DFT results

Mg₃Pd₂₀P₆ (#225) was studied in r²SCAN, where its unit cell volume equals 1737 Å³, its number of atoms in the cell equals 116 and its volume per atom equals 14.97 Å³.
Within GGA-PBEsol, BeSnGe₂P₄ (#82) is found to have a unit cell volume (16 atoms) of 327.4 Å³.
1T-PtS₂ was studied in BEEF-vdW (remark: doubtful: it relaxed to a cell whose proportions differ from the given one's by over 8%), where its unit cell volume equals 64.77 Å³ and its number of formula units Z equals 1.
CdAl₂O₄ (#160) was studied in r²SCAN, where its unit cell volume (hexagonal axes) equals 1772 Å³ and its number of formula units Z equals 24.
Within r²SCAN, HfV₂C (#65) is found to have a unit cell volume of 108.5 Å³ and a number of formula units Z of 2.
Within r²SCAN, La2C2N4ClF (Pm) is found to have a unit cell volume (Z = 1) of 153.3 Å³.
Within EAM (force field), Pd₅Ag (#65) is found to have a unit cell volume of 180.3 Å³ and a number of atoms in the cell of 12.
C₄H₁₀O₃Se₃ (#1) was studied in r2SCAN+D4, where its unit cell volume (Z = 1) equals 245.2 Å³.
Within r²SCAN, Ga₆N₂Sb₃As (#1) is found to have a unit cell volume of 251.2 Å³ and a number of formula units Z of 1.
Within GGA-PBEsol, HfMoN₂ (#187) is found to have a unit cell volume (4 atoms) of 42.34 Å³ and a volume per atom of 10.59 Å³.
Within GGA-PBEsol, Yb₄SiSe₃ (#69) is found to have a unit cell volume of 751.1 Å³ and a number of formula units Z of 4.
Mg₂Cu₃Ag (#166) was studied in EAM (force field), where its unit cell volume (hexagonal axes) equals 294.4 Å³ and its number of atoms in the cell equals 18.
Within PET-OMat-S (machine-learned potential), Ni3AuSn2Bi (P1) is found to have a unit cell volume of 128.5 Å³, a number of atoms in the cell of 7 and a volume per atom of 18.35 Å³.
Within PET-OMAD-S (machine-learned potential), NbTa2Ge2Si4 (Fmm2) is found to have a unit cell volume (Z = 4) of 537.5 Å³.
MgZr₃Ir₂NiAl₂ (#38) was studied in BEEF-vdW, where its unit cell volume (Z = 2) equals 315.6 Å³ and its volume per atom equals 17.53 Å³.
Within r2SCAN+rVV10, YRu₃P₄ (#187) is found to have a unit cell volume (Z = 1) of 126.6 Å³.
Fe₂Pt₅ (#15) was studied in r²SCAN, where its unit cell volume (Z = 4) equals 410.5 Å³.
Within rev-vdW-DF2, PbFCl-type SrIF is found to have a unit cell volume (Z = 2) of 159.1 Å³.
Within r²SCAN, Hf₅Pb₃B (#193) is found to have a unit cell volume (Z = 2) of 369.7 Å³.
YZrRu2 (P4/mmm) was studied in r²SCAN, where its unit cell volume equals 73.60 Å³, its number of formula units Z equals 1 and its volume per atom equals 18.40 Å³.
Sc₂CS (#160) was studied in SevenNet-0 (machine-learned potential), where its unit cell volume (hexagonal axes, Z = 3) equals 182.6 Å³.
Within GGA-PBE, CeNiBe (P-62m) is found to have a unit cell volume of 145.0 Å³ and a number of formula units Z of 3.
CsPbIBr₂ (#123) was studied in SevenNet-l3i5 (machine-learned potential), where its unit cell volume equals 230.5 Å³ and its number of formula units Z equals 1.
Hf₂MoN (#71) was studied in r²SCAN, where its unit cell volume (8 atoms) equals 128.8 Å³ and its volume per atom equals 16.09 Å³.